DFT results

Within r2SCAN, Au3 Ba4 In1 in Pmm2 is found to have a stiffness matrix element C11 of 37.8 GPa, a stiffness matrix element C12 of 25.8 GPa, a stiffness matrix element C13 of 22.3 GPa, a stiffness matrix element C22 of 47.9 GPa, a stiffness matrix element C23 of 21.8 GPa and a stiffness matrix element C33 of 40.9 GPa.

Within PBEsol, Fe5AlSi4 in P4/mmm is found to have a volume per atom of 10.4 A^3/atom.

Ba2 Cu1 O3 in Immm (-2.4% equibiaxial strain in (001), other strain components zero) was studied in r2SCAN, where its D(E) averaged from about 0.2 eV below to about 0.2 eV above EF equals 0.114 states/eV per atom, its strain energy per atom equals 14.55 meV per atom and its average in-plane stress (σxx + σyy)/2 (tensile > 0) equals -5.672 GPa.

Within PBEsol, ThSi2-type YSi2 in I41/amd is found to have a mass density of 4.292 g/cc, an average nearest-neighbor distance of 2.562 Å, a unit-cell parameter a of 3.916 Å, a cell parameter along the c axis of 14.64 Å and an average Y-site bond length (12 nearest neighbors) of 3.060 Å. Experiment gives it a density of 4.39 g/cm³ (tetragonal, theoretical density) and a = 4.04, c = 13.42 Å (alpha-ThSi2 type).

Within r²SCAN+U+rVV10, Br5 Ca1 In1 Mn1 in C2/c is found to have an effective electron mass at 3° to the [101] direction of 0.87 m_0, an effective electron mass at 9° to the [10−1] direction of 1.8 m_0 and an electron effective mass along the b axis of 4.2 m_0.

As2 O9 V3 in P4bm was studied in r²SCAN+U+rVV10 shifted to the HSE06 gap, where its n⊥c (λ = 589 nm) equals 2.08 and its RI at 589 nm (along c) equals 2.27.

Within HSE06, amorphous Sr/Mg-doped SiO2 (12 cation % Sr and 6 cation % Mg) (remark: a learned potential made the glass) is found to have a calculated bandgap with tail states of 5.589 eV.

Cd1 Hg2 I4 in I-42m was studied in r²SCAN+rVV10, where its mass density equals 5.40 g/cc, its energy relative to competing phases equals 96 meV per atom and its atomization energy per atom equals 1.61 eV per atom.